{"compound": "SrGeTeO6", "space_group": "P312", "method": "r²SCAN", "theoretical min. direct gap [eV]": 4.20}
{"compound": "K2LiBi", "space_group": "Cmcm", "method": "HSE", "theoretical min. direct gap [eV]": 1.02, "theoretical Eg (with SOC) [eV]": 0.55, "theoretical SOC-corrected minimum direct gap [eV]": 0.57}